DFT results

| Crystal | Symmetry | Functional | Remark | Result |
|---|---|---|---|---|
| tetragonal NiEuGe3 | #107 | r2SCAN | - | total magnetic moment 0.00 μB per formula unit |
| rhombohedral Sn2CdMnO6 | #146 | PBE | other calculations of this phase find no net moment | total spin moment 4.99 μB per formula unit |
| tetragonal Sn3La5O | #140 | r²SCAN+rVV10 | - | total spin moment 0.95 μB/formula unit |
| tetragonal Ag2KAs | #141 | HSE06+D3 | - | net magnetic moment per f.u. 0.00 Bohr magnetons |
| U2Cu4As5 | I4/mmm | r2SCAN | other calculations of this phase find no net moment | magnetic moment per formula unit 4.26 μB |
| orthorhombic dinickel silicide | - | r2SCAN | - | magnetic moment 0.00 μB/formula unit |
| cubic perovskite SrFeO3 | Pm-3m | r2SCAN | - | total magnetic moment 3.82 μB/formula unit |
| orthorhombic Pt5Co2Fe | #74 | PBEsol | another spin order may be lower | total spin moment per formula unit 8.54 μB |
| B4 magnesium monosulfide | - | r²SCAN+rVV10 | - | total spin moment 0.00 μB/formula unit |
| monoclinic palladium(II) selenate (PdSeO4) | #15 | HSE06+D3 | - | magnetic moment 0.00 μB/formula unit |
| AgInTe2 | I-42d | r2SCAN | - | magnetic moment 0.00 μB per formula unit |
| HgZn2AsI3 | Pmm2 | r²SCAN+rVV10 | - | magnetic moment 0.00 μB/formula unit |
| monoclinic ZrSeS | #11 | r²SCAN+rVV10 | - | magnetic moment 0.00 μB per formula unit |
| Be5CN2 | I-4m2 | HSE06 | - | total magnetic moment 0.00 μB per formula unit |
| tetragonal Pb2MnHf2 | #139 | r2SCAN | - | magnetic moment 2.29 μB/formula unit |
| trigonal lanthanum lutetium oxide (LaLuO3) | #156 | HSE06 | - | magnetic moment 0.00 μB/formula unit |